r2SCAN+rVV10 with HSE06 band edges gives a fluorine-on-selenium substitution in Cu₃Ga₃Te₄Se₂ (C2) (position 2a, x/a = 0, y/b = 0.25, z/c = 0) a (+/-) thermodynamic transition level above the valence band edge of 0.71 eV and a (+/-) thermodynamic transition level below the conduction band edge of 0.60 eV.
r2SCAN with HSE06 band edges gives an interstitial hydrogen atom in β-YF₃ a (+/-) thermodynamic transition level above the valence band edge of 6.53 eV and a (+/-) thermodynamic transition level below the conduction band edge of 3.73 eV.
DD-RSH-CAM gives an interstitial hydrogen atom in RbYO₂ (R3̄m) a (+/-) thermodynamic transition level above the valence band edge of 4.91 eV and a (+/-) thermodynamic transition level below the conduction band edge of 1.90 eV.
r2SCAN+rVV10 with HSE06 band edges gives a magnesium-on-gallium substitution in Ga₂TeS₂ (Cc) (position 4a, x/a = 0.15, y/b = 0.41, z/c = 0.48) (remark: further charges may be stable) a (0/-) thermodynamic transition level above the valence band edge of 0.52 eV and a (0/-) thermodynamic transition level below the conduction band edge of 2.01 eV.
r2SCAN gives a copper-on-tantalum substitution in a-O-Ta (28.6 at.% Ta, balance O) (averaged over sites) (remark: the same calculation in HSE06 failed its lab check; a learned potential made the glass) a (0/-) thermodynamic transition level above the valence band edge of 1.22 eV, a (-/2-) thermodynamic transition level above the valence band edge of 0.85 eV, a (2-/3-) thermodynamic transition level above the valence band edge of 1.35 eV, a (3-/4-) thermodynamic transition level above the valence band edge of 3.12 eV, a (0/2-) thermodynamic transition level above the valence band edge of 1.03 eV and a (-/3-) thermodynamic transition level above the valence band edge of 1.10 eV.
r2SCAN predicts that P on Al's site in amorphous AlN (mean over sites) (remark: the same calculation in HSE06 failed its lab check in oxides; a learned potential made the glass) has a (2+/+) thermodynamic transition level above the valence band edge of 1.44 eV, a (+/0) thermodynamic transition level above the valence band edge of 0.82 eV, a (0/-) thermodynamic transition level above the valence band edge of 2.46 eV and a (2+/0) thermodynamic transition level above the valence band edge of 1.13 eV.
r2SCAN predicts that a fluorine-on-nitrogen substitution in a-O-Hf-Si-N (18.2 at.% Hf, 18.2 at.% Si and 18.2 at.% N, balance O) (averaged over sites) (remark: the same calculation in HSE06 failed its lab check in oxides; a learned potential made the glass) has a (2+/+) thermodynamic transition level above the valence band edge of 2.29 eV, a (+/0) thermodynamic transition level above the valence band edge of 1.86 eV, a (0/-) thermodynamic transition level above the valence band edge of 3.30 eV, a (2+/0) thermodynamic transition level above the valence band edge of 2.08 eV and a (+/-) thermodynamic transition level above the valence band edge of 2.58 eV.
r2SCAN with HSE06 band edges gives Si on As's site in chalcopyrite MgSiAs2 (I-42d) a (0/-) thermodynamic transition level above the valence band edge of 0.80 eV and a (0/-) thermodynamic transition level below the conduction band edge of 1.01 eV.